Computed values

La2MnN3 [Immm], at 600 K by r²SCAN => phonon frequency below which 50% of the heat is carried for a grain size of 100 nm 111 cm-1, phonon frequency below which 90% of the heat is carried for a grain size of 100 nm 361 cm-1